Computed values

We ran r2SCAN+rVV10 on orthorhombic Cd3Te2S (Fdd2) and found that its bulk modulus is 48 GPa. We ran r2SCAN+rVV10 on triclinic (NO2)8Rh(AsF6)7F6 (P-1) and found that its bulk modulus is 21 GPa.